According to r2SCAN+D3(BJ), Na2H16SO12 [P-1] (remark: doubtful: the cell isn't fully relaxed) has a volume of the conventional unit cell of 517.0 Å³, a number of formula units Z of 2 and a volume per atom of 8.339 Å³.

At the rSCAN level, TaMoAsP [Imm2] shows a volume of the conventional unit cell of 127.0 Å³ and a number of atoms in the cell of 8.

According to r2SCAN+rVV10, CsMnTe2 [I-4m2] has a volume of the conventional unit cell (Z = 2) of 294.3 Å³.

At the SevenNet-l3i5 (machine-learned potential) level, CdZnSe2 [R3m] shows a volume of the conventional unit cell (hexagonal axes) of 320.8 Å³ and a number of formula units Z of 3.

According to r2SCAN, MgPbPAs [I212121] has a volume of the conventional unit cell of 444.6 Å³ and a number of formula units Z of 4.

At the r2SCAN+D3(BJ) level, AuS2I [C2221] shows a volume of the conventional unit cell (16 atoms) of 458.9 Å³.

According to PET-OMat-S (machine-learned potential), ordered TiSi0.75Ge0.25 [P2/m] has a volume of the conventional unit cell of 120.9 Å³ and a number of atoms in the cell of 8.

According to PBEsol, B4NP3 [Pmm2] has a volume of the conventional unit cell of 80.41 Å³ and a number of atoms in the cell of 8.

At the PBEsol level, Ta5Ga6 [Cmmm] shows a volume of the conventional unit cell (Z = 2) of 353.9 Å³.

According to r2SCAN0, CsCl-type FeAl has a volume of the conventional unit cell (Z = 1) of 27.04 Å³.

According to PBEsol, Ta4CoRu7Al4 [P-43m] has a volume of the conventional unit cell (16 atoms) of 227.0 Å³ and a volume per atom of 14.18 Å³.

At the PET-OMat-S (machine-learned potential) level, ZrSi5C2Ge4 [Cm] shows a volume of the conventional unit cell (24 atoms) of 445.6 Å³.

According to r2SCAN+rVV10, C3H9Cl4SSb [C2/c] has a volume of the conventional unit cell of 2051 Å³, a number of atoms in the cell of 144 and a volume per atom of 14.24 Å³.

At the r2SCAN level, Fr3TeF8 [I-42m] shows a volume of the conventional unit cell of 504.5 Å³, a number of atoms in the cell of 24 and a volume per atom of 21.02 Å³.

At the r2SCAN+rVV10 level, InGaSeS [R3m] shows a volume of the conventional unit cell (hexagonal axes, 12 atoms) of 304.2 Å³.

According to r2SCAN+rVV10, NbVO5 [Pmn21] has a volume of the conventional unit cell of 181.6 Å³ and a number of atoms in the cell of 14.

According to PBEsol, Zr2Nb3Si4 [P21/c] has a volume of the conventional unit cell of 294.5 Å³, a number of atoms in the cell of 18 and a volume per atom of 16.36 Å³.

According to BLYP, CaBi2 [Cmcm] has a volume of the conventional unit cell of 406.7 Å³, a number of atoms in the cell of 12 and a volume per atom of 33.89 Å³.

At the r2SCAN+rVV10 level, ordered TlIn0.5Ga0.5Te2 [C2/c] shows a volume of the conventional unit cell of 2206 Å³ and a number of atoms in the cell of 64.

According to HSE06, Cs2HgSnTe4 [I-42m] has a volume of the conventional unit cell (16 atoms) of 656.4 Å³.

At the PBEsol level, ordered In0.8Ga0.2Sb [Imm2] shows a volume of the conventional unit cell of 667.3 Å³ and a number of atoms in the cell of 20.

At the r2SCAN+rVV10 level, BaGa2Te4 [Cccm] shows a volume of the conventional unit cell (28 atoms) of 977.8 Å³.

At the HSE06 level, Y3GaN [Pm-3m] shows a volume of the conventional unit cell of 105.9 Å³ and a number of atoms in the cell of 5.

According to HSE06, ScCu2Au2Sn [Imm2] has a volume of the conventional unit cell of 208.5 Å³ and a number of atoms in the cell of 12.

According to r2SCAN, V2GaB2 [Pmmn] has a volume of the conventional unit cell (10 atoms) of 101.3 Å³.

At the r2SCAN level, TaAg [P4/nmm] shows a volume of the conventional unit cell (4 atoms) of 70.87 Å³ and a volume per atom of 17.72 Å³.

According to LDA, Cu2AgVTe4 [P-42m] has a volume of the conventional unit cell (8 atoms) of 200.7 Å³.

At the PBE level, LiCuMn2O4 [P-1] shows a volume of the conventional unit cell of 95.94 Å³ and a number of formula units Z of 1.

At the r2SCAN level, TiTaW2 [P4mm] shows a volume of the conventional unit cell of 66.03 Å³ and a number of atoms in the cell of 4.

According to SevenNet-l3i5 (machine-learned potential), Pb2HfSnO6 [I4/m] has a volume of the conventional unit cell of 281.9 Å³ and a number of atoms in the cell of 20.

According to PBE0, U3Si [I4/mcm] has a volume of the conventional unit cell (16 atoms) of 298.2 Å³.

At the rVV10 level, MgSnGe2O6 [R3] shows a volume of the conventional unit cell (hexagonal axes, Z = 3) of 403.1 Å³ and a volume per atom of 13.44 Å³.